Calculated properties

With r2SCAN, we obtain for intermetallic Au$_{2}$CuIn (No. 156) (constrained to the Au$_{2}$AgIn lattice) (remark: doubtful) a near-Fermi-level density of states (DOS, window half-width ≈ 0.2 eV) of 0.262 states/eV per atom.
Calculations on hafnium zirconium sulfide (HfZrS) (No. 187) with PBEsol yield an intrinsic resistivity at 300 K of 43.6 micro-ohm cm.